[r²SCAN+U] Ni13IrO14 (R-3): total magnetic moment per formula unit = 1.00 μB
[DFT-r2SCAN] NiSc4Zr (P4/mmm): total magnetic moment per formula unit = 0.00 μB
[DFT-r2SCAN] OTi12Zr6 (R-3m): total magnetic moment per formula unit = 0.00 μB
[DFT-r2SCAN] LuRuO4 (P21/c): total magnetic moment per formula unit = 0.00 μB
[DFT-r2SCAN] Os3Sc2Si (P6_3/mmc) (remark: the magnetic order is undecided): total magnetic moment per formula unit = 1.5 μB
[DFT-r2SCAN] Li2MgAu3 (P4/mmm): total magnetic moment per formula unit = 0.00 μB
[r²SCAN+rVV10] LaLiOTe (P4/nmm): total magnetic moment per formula unit = 0.00 μB
[DFT-r2SCAN] Mn6Sn6Ti (P6/mmm): total magnetic moment per formula unit = 0.00 μB
[DFT-r2SCAN] Ca2O3Zn (P-3m1): total magnetic moment per formula unit = 0.00 μB
[DFT-r2SCAN] americium(III) iodide (P6_3/m) (remark: another spin order may be lower): total magnetic moment per formula unit = 6.0 μB
[DFT-r2SCAN] Fe3Ni (P4/mmm): total magnetic moment per formula unit = 9.3 μB
[DFT-PBEsol] PPtZr (Pnma): total magnetic moment per formula unit = 0.00 μB
[r²SCAN+rVV10] Dy4SnTe3 (R-3m) (remark: 4f moments left out): total magnetic moment per formula unit = 0.00 μB
[DFT-r2SCAN] Al4LaNb2 (I4/mmm): total magnetic moment per formula unit = 0.00 μB
[r²SCAN+U+rVV10] Co2KO3 (P2_1): total magnetic moment per formula unit = 0.00 μB
[DFT-r2SCAN] H5Na3Ni (Cmcm): total magnetic moment per formula unit = 0.00 μB
[r²SCAN+rVV10] L21 Au2InZr: total magnetic moment per formula unit = 0.00 μB
[r²SCAN+rVV10] CTaV (P2/m): total magnetic moment per formula unit = 0.00 μB
[DFT-r2SCAN] Cd3MnTe4 (I-42m): total magnetic moment per formula unit = 0.00 μB
[r²SCAN+rVV10] BFeSe3 (Pnnm): total magnetic moment per formula unit = 0.00 μB
[DFT-r2SCAN] EuFHO (C2/m): total magnetic moment per formula unit = 7.0 μB
[DFT-r2SCAN] Ca6HfS8 (Fm-3m): total magnetic moment per formula unit = 0.00 μB
[rev-vdW-DF2] Li2PtS2 (Cmc21): total magnetic moment per formula unit = 0.00 μB
[DFT-r2SCAN] BaCuLaSe3 (Pnma): total magnetic moment per formula unit = 0.00 μB